Computed values

crystal & space group & experiment & method & result \\
\hline
Nb$_{3}$PdCu & I4mm & - & r2SCAN & energy above the hull (EAH) 17 meV per atom; cohesive energy (E$_{coh}$) 5.60 eV atom⁻¹; total DOS at the Fermi energy 0.62 per eV per atom; bare linear specific-heat coefficient γ$_{b}$ 7.30 mJ/(mol K²); mass per unit volume 9.20 g/cm^3 \\
YScGaAl & F-43m & - & r2SCAN & energy above the hull (EAH) 127 meV per atom; cohesive energy (E$_{coh}$) 4.15 eV atom⁻¹; total DOS at the Fermi energy 0.41 per eV per atom; bare linear specific-heat coefficient γ$_{b}$ 3.88 mJ/(mol K²); mass per unit volume 4.55 g/cm^3 \\
U2Co3Si5 & Ibam & Sommerfeld coefficient 230 mJ/(mol K²), density 8.79 g/cm³ (X-ray density, X-ray diffraction) & r2SCAN & energy above the hull (EAH) 0.0 meV per atom; cohesive energy (E$_{coh}$) 5.41 eV atom⁻¹; total DOS at the Fermi energy 0.36 per eV per atom; bare linear specific-heat coefficient γ$_{b}$ 8.4 mJ/(mol K²); mass per unit volume 8.91 g/cm^3; ΔE$_{f}$ with SOC -0.583 eV atom⁻¹ \\
Ti$_{2}$Co$_{3}$Ge$_{2}$ & R3m & - & r2SCAN & energy above the hull (EAH) 15 meV per atom; cohesive energy (E$_{coh}$) 4.99 eV atom⁻¹; total DOS at the Fermi energy 0.52 per eV per atom; bare linear specific-heat coefficient γ$_{b}$ 8.61 mJ/(mol K²); mass per unit volume 7.55 g/cm^3 \\